According to DFT-r2SCAN, Ga5Au2Sr (space group Immm, #71) has a density of states at the Fermi energy including spin-orbit interaction of 0.31 per eV per atom.

According to HSE06 + spin-orbit coupling, mobile holes (h⁺) in AlInTe2 (space group I4/mcm, #140) has a thermoelectric power at 900 K and a carrier density of 1e+18 cm⁻³ of 34 μV K⁻¹, a thermoelectric power at 900 K and a carrier density of 1e+19 cm⁻³ of 101 μV K⁻¹, a thermoelectric power at 900 K and a carrier density of 1e+20 cm⁻³ of 169 μV K⁻¹ and a thermoelectric power at 900 K and a carrier density of 1e+21 cm⁻³ of 46 μV K⁻¹.

According to DFT-r2SCAN, AgCuSn2S4 (space group Fmm2) has a free-carrier plasma energy without interband screening of 2.88 eV, a lowest principal unscreened plasma frequency of 0.94 eV, a lowest-energy plasmon of 16.37 eV, a solar energy absorption of an opaque layer of 64 % and a spectral extent of optical hyperbolicity of 0.89 eV.

According to r2SCAN+rVV10, RaAgBiTe3 (space group Cmcm) has a formation energy from the elements of -0.8 eV/atom.